According to HSE06, barium magnesium sulfide (Ba$_{2}$MgS$_{3}$) (space group No. 164) has a cell volume V (Z = 1) of 162.6 Å³.

At the LDA level, tin cadmium telluride (SnCdTe$_{2}$) (space group No. 156) shows a unit cell volume of 271.5 Å³ and a number of formula units Z of 2.

At the r2SCAN level, Mn$_{2}$SrSiP (space group No. 123) shows a unit-cell volume (10 atoms) of 193.4 Å³.

At the r2SCAN level, copper silver bismuth oxide (CuAgBi$_{2}$O$_{4}$) (space group No. 12) shows a unit cell volume (Z = 2) of 279.8 Å³.

At the HSE06 level, W4Nb3ReSn4 (space group #38) shows a cell volume V of 460.8 Å³ and a number of atoms in the cell of 24.

At the SevenNet-0 (machine-learned potential) level, Hf2ZrSnO8 (space group P-42m) shows a volume of the conventional unit cell of 138.3 Å³ and a number of formula units Z of 1.

According to HSE06+D3, mercury indium tin phosphide (HgIn$_{2}$SnP$_{4}$) (space group No. 121) has a conventional cell volume (16 atoms) of 392.5 Å³.

At the r2SCAN level, VRbP$_{2}$S$_{7}$ (space group No. 5) shows a unit cell volume (Z = 2) of 548.0 Å³.

According to r2SCAN, indium gallium antimonide (In$_{6}$GaSb$_{7}$) (space group No. 146) has a unit cell volume (hexagonal axes, 42 atoms) of 1436 Å³ and a volume per atom of 34.19 Å³.

According to r2SCAN+rVV10, Mg$_{4}$SiS$_{6}$ (space group No. 9) has a volume of the unit cell of 931.5 Å³ and a number of atoms in the cell of 44.

At the PBEsol level, tantalum copper phosphide (Ta$_{6}$CuP$_{2}$) (space group No. 189) shows a unit cell volume of 139.8 Å³, a number of atoms in the cell of 9 and a volume per atom of 15.54 Å³.

At the TM level, CaAgCu4 (space group I-4m2) shows a cell volume (12 atoms) of 176.0 Å³.

According to PET-OMat-S (machine-learned potential), platinum bismuth antimonide (Pt$_{4}$Bi$_{7}$Sb) (space group No. 146) has a volume of the unit cell (hexagonal axes) of 943.3 Å³, a number of formula units Z of 3 and a volume per atom of 26.20 Å³.

At the r2SCAN+SOC level, MoTiSi$_{2}$C$_{4}$ (space group No. 156) shows a volume of the unit cell of 93.50 Å³, a number of formula units Z of 1 and a volume per atom of 11.69 Å³.

According to HSE12, nickel zinc arsenide (NiZnAs) (space group No. 216) has a unit cell volume of 175.1 Å³ and a number of formula units Z of 4.

According to r2SCAN, copper gallium aluminum oxide (Cu$_{3}$GaAl$_{10}$O$_{18}$) (space group No. 1) has a unit cell volume of 311.4 Å³ and a number of formula units Z of 1.